DFT results

compound & space group & method & widening of HSE06's gap by G0W0 [eV] \\
\hline
PbCd3O2(OH)4F2 & P2/m & derived from G₀W₀@HSE06 & 1.16 \\
KTaOCl₄ & No. 5 & derived from G₀W₀@HSE06 & 1.57 \\